Q: What does PET-OMAD-S (machine-learned potential) give for IrCu (space group No. 2)?
A: The unit cell volume is 135.2 Å³, the number of formula units Z is 5 and the volume per atom is 13.52 Å³.

Task: estimate the vdW-DF-cx result for Cs2Y2Hg2Se5S (space group No. 38).
Answer: unit cell volume (24 atoms) 713.6 Å³

Task: estimate the MACE-MPA-0 (machine-learned potential) result for Zr2GeSiO8 (space group No. 82).
Answer: unit cell volume 253.9 Å³ and number of atoms in the cell 24

Q: What does r²SCAN give for Sr2La2O5 (space group No. 166)?
A: The unit cell volume (hexagonal axes) is 459.8 Å³, the number of atoms in the cell is 27 and the volume per atom is 17.03 Å³.

Task: estimate the GGA-PBEsol result for BaAg2Sn2 (space group No. 139).
Answer: unit cell volume 260.0 Å³ and number of atoms in the cell 10

Task: estimate the MACE-MPA-0 (machine-learned potential) result for H2Cd2SiO5 (space group No. 44).
Answer: unit cell volume 583.1 Å³ and number of atoms in the cell 40

Q: What does GGA-PBEsol give for ZnGa2O4 (space group No. 63)?
A: The unit cell volume is 266.9 Å³, the number of atoms in the cell is 28 and the volume per atom is 9.531 Å³.

Task: estimate the GGA-PBE result for rock-salt CdS (space group No. 225).
Answer: unit cell volume (Z = 4) 166.4 Å³

Q: What does OFR2 give for Be5Pd (space group No. 216)?
A: The unit cell volume (24 atoms) is 213.3 Å³.

Task: estimate the r²SCAN result for Mn2FeNi (space group No. 119).
Answer: unit cell volume 97.52 Å³, number of atoms in the cell 8 and volume per atom 12.19 Å³

Q: What does r²SCAN give for NiBe (space group No. 221)?
A: The unit cell volume is 17.34 Å³ and the number of atoms in the cell is 2.

Task: estimate the r2SCAN+rVV10 result for Tl6TaVS8 (space group No. 215).
Answer: unit cell volume (16 atoms) 435.4 Å³

Q: What does GGA-PBEsol give for ZrNb2 (space group No. 63)?
A: The unit cell volume (12 atoms) is 227.4 Å³.

Task: estimate the GGA-PBEsol result for BiGaO2S (space group No. 99).
Answer: unit cell volume (Z = 1) 79.88 Å³ and volume per atom 15.98 Å³

Q: What does r²SCAN give for CuZnSc2GaO6 (space group No. 160)?
A: The unit cell volume (hexagonal axes) is 389.7 Å³ and the number of atoms in the cell is 33.

Q: What does CHGNet 0.3.0 (machine-learned potential) give for RbO2Cl (space group No. 63)?
A: The unit cell volume (16 atoms) is 348.5 Å³.

Q: What does rev-vdW-DF2 give for LaPtTe (space group No. 187)?
A: The unit cell volume is 77.40 Å³ and the number of formula units Z is 1.

Q: What does vdW-DF3-opt2 give for Sn2HfO4 (space group P42/mbc)?
A: The unit cell volume is 483.0 Å³ and the number of formula units Z is 4.

Task: estimate the r²SCAN result for FeSeS (space group Pmn21).
Answer: unit cell volume (6 atoms) 89.70 Å³

Q: What does optB86b-vdW give for PbSn2As2 (space group No. 166)?
A: The unit cell volume (hexagonal axes) is 401.4 Å³ and the number of formula units Z is 3.

Q: What does r²SCAN give for rock-salt NbC (space group Fm-3m)?
A: The unit cell volume (8 atoms) is 89.73 Å³.

Task: estimate the r2SCAN+rVV10 result for Cd6Te5S (space group No. 8).
Answer: unit cell volume (24 atoms) 787.2 Å³ and volume per atom 32.80 Å³

Task: estimate the WC result for MgCdSe2 (space group No. 123).
Answer: unit cell volume 87.58 Å³ and number of atoms in the cell 4

Q: What does GGA-PBE give for Rb2ThF6 (space group No. 189)?
A: The unit cell volume is 163.3 Å³, the number of formula units Z is 1 and the volume per atom is 18.14 Å³.

Q: What does GGA-PBEsol give for Y4InTe2S (space group I4/mmm)?
A: The unit cell volume (Z = 2) is 423.1 Å³.

Task: estimate the SevenNet-l3i5+D3(BJ) (machine-learned potential) result for LaLiH2F2 (space group No. 160).
Answer: unit cell volume (hexagonal axes, 18 atoms) 222.4 Å³ and volume per atom 12.36 Å³

Q: What does r²SCAN give for NbV4In (space group No. 216)?
A: The unit cell volume is 368.9 Å³ and the number of atoms in the cell is 24.

Task: estimate the HISS result for Sr2Y2AgAuSe6 (space group Amm2).
Answer: unit cell volume 613.5 Å³, number of formula units Z 2 and volume per atom 25.56 Å³

Q: What does GGA-PBEsol give for TiMoSi2 (space group Pmm2)?
A: The unit cell volume (4 atoms) is 57.42 Å³.

Q: What does GGA-PBEsol give for PbSi5 (space group No. 156)?
A: The unit cell volume (6 atoms) is 138.5 Å³ and the volume per atom is 23.08 Å³.

Q: What does GFN1-xTB (tight binding) give for GaB3N3P (space group Pmm2)?
A: The unit cell volume is 95.95 Å³, the number of atoms in the cell is 8 and the volume per atom is 11.99 Å³.

Task: estimate the rVV10 result for rutile-type CrO2.
Answer: unit cell volume 58.44 Å³ and number of formula units Z 2